{"compound": "trigonal Sn2Si9C", "space_group": "P3m1", "system": "neutral Si-site vacancy (V_Si) (site 1 of 9), 36-atom supercell", "method": "r2SCAN+SOC", "remark": "doubtful: a label or description may not fit the structure that was computed", "electronic DOS in a window of about ±0.4 eV centered on the Fermi energy [states/eV per atom]": 0.143}
{"compound": "monoclinic Tl2PrScTe4", "space_group": "P2/m", "method": "hybrid DFT (HSE06)", "remark": "4f levels left out", "computed VBM–CBM gap [eV]": 0.55}
{"compound": "C9H11N3O2S", "space_group": "P-1", "method": "r2SCAN+rVV10", "ΔE_hull [meV atom⁻¹]": 226, "E_coh [eV atom⁻¹]": 4.73, "calculated density [g/cm³]": 1.56}
{"compound": "Sm2Co3Ge5", "space_group": "Ibam", "method": "DFT (r2SCAN)", "mean Bader effective charge QB of Sm [e]": 1.55, "mean Bader effective charge QB of Co [e]": -0.37, "mean Bader effective charge QB of Ge [e]": -0.39}
{"compound": "Pd3In7", "space_group": "Im-3m", "method": "DFT (r2SCAN)", "average vacancy-set energy [eV]": 1.24}
{"compound": "NbVC", "space_group": "P3m1", "method": "DFT (r2SCAN)", "N(EF) [per eV per atom]": 0.32}
{"compound": "tetragonal CaPaV2O8", "space_group": "I-4m2", "method": "DFT (r2SCAN)", "computed band gap with SOC [eV]": 0.00}
{"compound": "hexagonal Y10Ge3Bi3", "space_group": "P-62m", "method": "DFT (r2SCAN)", "closest Y–Ge contact distance [Å]": 2.99, "closest Y–Bi contact distance [Å]": 3.04, "first-neighbor distance r(Y–Y) [Å]": 3.07}